DFT results

| compound | symmetry | method | calculated band gap [eV] |
|---|---|---|---|
| Ca₂NiRhSb₂ | Ibam, orthorhombic | r²SCAN | 0.00 |